Fe<sub>3</sub>Ni<sub>20</sub>B<sub>6</sub>(111) surface (No. 225)
functional: r2SCAN meta-GGA
adsorption energy of H by r2SCAN: -0.708 eV
adsorption energy of CO by r2SCAN: -1.93 eV
adsorption energy of H less that of CO by r2SCAN: 1.23 eV

niobium monosulfide (No. 187), T/K = 300
functional: r2SCAN meta-GGA
median free path (heat carriers): 70 nm
median speed (heat carriers): 3.3 km/s
median lifetime (heat carriers): 21 ps

Nb4C2AsP (P-6m2)
functional: r2SCAN meta-GGA
field gradient Vzz (C): 0.32 ×10²¹ V/m²
field gradient's asymmetry (C): 0.00
field gradient Vzz (As): -4.84 ×10²¹ V/m²
field gradient's asymmetry (As): 0.00
quadrupole coupling size (As): 36.4 MHz
highest NQR line (As): 18.2 MHz

3R-ZrCl2 (R3m)
functional: HSE06 hybrid DFT
electronic permittivity: 8.66
refractive index: 2.94
birefringence: 1.446
reflectance below the gap: 0.243
electronic polarisability: 11.0 Å³ per formula unit

HfMoGa (No. 74)
functional: r2SCAN meta-GGA
quadrupole coupling size (Mo): 1.88 MHz
highest NQR line (Mo): 0.546 MHz
field gradient Vzz (Ga): 10.7 ×10²¹ V/m²
field gradient's asymmetry (Ga): 0.72
quadrupole coupling size (Ga): 44.2 MHz
highest NQR line (Ga): 23.9 MHz

FeAs2 (Pnnm), Se on As's site, in the growth that favours it most
functional: r2SCAN with HSE06 band edges
formation energy with Fermi level in mid gap: 0.25 eV

cadmium diphosphide (No. 98)
functional: r2SCAN meta-GGA
bulk modulus: 53 GPa

Ba<sub>2</sub>TeSe<sub>5</sub> (No. 8)
functional: r2SCAN+rVV10 and r2SCAN
mean electronic permittivity: 12.96

Gd(OH)S (P21/m)
functional: r2SCAN meta-GGA
energy above hull: 0.0 meV/atom
cohesive energy: 5.26 eV/atom
density: 5.32 g/cm³

Ba<sub>3</sub>Ca<sub>7</sub> (No. 12)
functional: r2SCAN meta-GGA
bulk modulus: 14 GPa

RbGaBiH (No. 156)
functional: HSE06 hybrid DFT
calculated band gap: 0.3 eV

Cs<sub>2</sub>KLaCl<sub>6</sub> (No. 14)
functional: r2SCAN+rVV10
energy above hull: 26 meV/atom
cohesive energy: 4.01 eV/atom
density: 3.05 g/cm³

AlNbO3 (P-6m2)
functional: r2SCAN meta-GGA
net magnetic moment: 0.0 μB/atom

Rh<sub>2</sub>CrGa (No. 225)
functional: r2SCAN meta-GGA
interband ε2 (0.5 eV): 26
interband ε2 (0.75 eV): 26
interband ε2 (1 eV): 34
interband ε2 (1.25 eV): 30
interband ε2 (1.5 eV): 34
interband ε2 (2 eV): 29

Si<sub>4</sub>Ge<sub>3</sub>Sn (No. 5), C on the Sn site (CSn), 1 of 6 replaced
functional: MACE-MPA-0 (machine-learned potential)
substitution energy: 1.2 eV

PbZrO<sub>3</sub>(001)/GaAs(100) interface, fit 2
functional: r2SCAN+rVV10
work of separation: 1.22 J/m²
shortest distance across: 1.88 Å
interface dipole: -0.668 eV